Computed values

[DFT (r2SCAN)] Heusler LiPd₂Ga: formation energy = -0.7 eV per atom
[DFT (r2SCAN)] BaLuGe₄N₇ (P6₃mc, hexagonal): quadrupole coupling size (Lu) = 138 MHz, highest NQR line (Lu) = 29.6 MHz
[DFT (r2SCAN)] SrPd₂In (Pmma, orthorhombic): resistivity times mean free path along worst axis = 21.1 ×10⁻¹⁶ Ω m²
[DFT (r2SCAN)] Na₂CoH₅ (P4/mmm, tetragonal): electron mass (in the ab plane) = 12 m_e, electron mass (along c) = 0.27 m_e